{"compound": "Zr2TiBi3", "space_group": "P63/mmc", "method": "r2SCAN", "total spin moment [μB per formula unit]": 0.00}
{"compound": "LiCuCdF6", "space_group": "P-31c", "method": "r2SCAN", "total spin moment [μB per formula unit]": 0.00}
{"compound": "orthorhombic MgAl₂As₂Se", "space_group": "Pmn2₁", "method": "r²SCAN+rVV10", "total spin moment [μB per formula unit]": 0.00}
{"compound": "PdCrS4", "space_group": "P2/m", "method": "rev-vdW-DF2", "remark": "another spin order may be lower", "total spin moment [μB per formula unit]": 2.31}
{"compound": "La5Si3", "space_group": "I4/mcm", "method": "r2SCAN", "total spin moment [μB per formula unit]": 0.92}
{"compound": "Al23VTe13S23", "space_group": "P1", "method": "r2SCAN", "remark": "the magnetic order is undecided", "total spin moment [μB per formula unit]": 2.00}
{"compound": "monoclinic Y₅Au₂", "space_group": "C2/c", "method": "r2SCAN", "total spin moment [μB per formula unit]": 0.00}
{"compound": "RbKAu4", "space_group": "Cmcm", "method": "r²SCAN+rVV10", "total spin moment [μB per formula unit]": 0.00}
{"compound": "Eu3Ni3Sb4", "space_group": "I-43d", "method": "PBE+U", "total spin moment [μB per formula unit]": 0.00}
{"compound": "Hf2Zr2O", "space_group": "P-3m1", "method": "r²SCAN+rVV10", "total spin moment [μB per formula unit]": 0.00}
{"compound": "Ba2Ru2O7", "space_group": "Ima2", "method": "r2SCAN", "total spin moment [μB per formula unit]": 0.00}
{"compound": "scheelite-type rubidium periodate", "method": "r2SCAN", "total spin moment [μB per formula unit]": 0.00}
{"compound": "orthorhombic CsLi₂Br₃", "space_group": "Immm", "method": "r²SCAN+rVV10", "total spin moment [μB per formula unit]": 0.00}
{"compound": "Fe7C3", "space_group": "Pnma", "method": "LDA", "total spin moment [μB per formula unit]": 7.71}
{"compound": "tetragonal Sr₂NiO₃F", "space_group": "P4/nmm", "method": "PBEsol", "remark": "another spin order may be lower", "total spin moment [μB per formula unit]": 0.95}
{"compound": "Ti4Mn3Pd", "space_group": "P4/mmm", "method": "PBEsol", "total spin moment [μB per formula unit]": 0.38}
{"compound": "Y2NiSnSe6", "space_group": "P21/m", "method": "r²SCAN+rVV10", "total spin moment [μB per formula unit]": 0.00}
{"compound": "NaNiO2", "space_group": "Pna21", "method": "r²SCAN+U", "total spin moment [μB per formula unit]": 0.00}
{"compound": "tetragonal LaAgVO₄", "space_group": "P4/nmm", "method": "PBE+U", "total spin moment [μB per formula unit]": 0.00}
{"compound": "Mn3Pd5", "space_group": "P4/mmm", "method": "r2SCAN", "total spin moment [μB per formula unit]": 0.00}
{"compound": "trigonal AgHgUBr₆", "space_group": "P-31c", "method": "r²SCAN+rVV10", "total spin moment [μB per formula unit]": 0.00}
{"compound": "monoclinic Li₂Ti₂VN₅", "space_group": "C2/c", "method": "r2SCAN", "total spin moment [μB per formula unit]": 0.00}
{"compound": "cubic Ca₆CBi₂", "space_group": "Fm-3m", "method": "r2SCAN", "total spin moment [μB per formula unit]": 0.00}
{"compound": "L10 TiIr", "method": "r2SCAN", "total spin moment [μB per formula unit]": 0.00}
{"compound": "tetragonal Ca₅Sn₂Bi", "space_group": "I4/mcm", "method": "r²SCAN+rVV10", "total spin moment [μB per formula unit]": 0.00}
{"compound": "orthorhombic YInTiO₅", "space_group": "Pbam", "method": "r2SCAN", "total spin moment [μB per formula unit]": 0.00}
{"compound": "orthorhombic LaSc₂Mg", "space_group": "Immm", "method": "r2SCAN", "total spin moment [μB per formula unit]": 0.00}
{"compound": "tetragonal SrCaV₂O₆", "space_group": "P4/mmm", "method": "PBE", "remark": "doubtful; another spin order may be lower", "total spin moment [μB per formula unit]": 0.73}
{"compound": "monoclinic Cr₃RuAs₄", "space_group": "P2/m", "method": "PBEsol", "remark": "another spin order may be lower", "total spin moment [μB per formula unit]": 7.48}
{"compound": "monoclinic NiW₂Cl₈", "space_group": "C2/m", "method": "r²SCAN+U+rVV10", "total spin moment [μB per formula unit]": 0.00}
{"compound": "trigonal TaV₃Zr₄C₄N₄", "space_group": "P3m1", "method": "r2SCAN", "remark": "another spin order may be lower", "total spin moment [μB per formula unit]": 4.12}
{"compound": "VRuAs", "space_group": "Pnma", "method": "r2SCAN", "total spin moment [μB per formula unit]": 0.00}